Calculated properties

With r²SCAN shifted to the HSE06 gap, we obtain for Cs2K4Zn2O5 [C2/m] a zero-frequency electronic refractive index of 1.76, an ion-clamped dielectric constant of 3.11, an index of refraction n for 589 nm light of 1.81, a long-wavelength birefringence of 0.054, a birefringence Δn at 589 nm of 0.073 and an Abbe value of 19.
With r²SCAN+rVV10, we obtain for the Im-3m Nb(110)/Pnma LaYO3(100) interface a minimum distance across the interface d_min of 2.01 Å and a dipole-induced potential shift at the interface of 2.16 eV.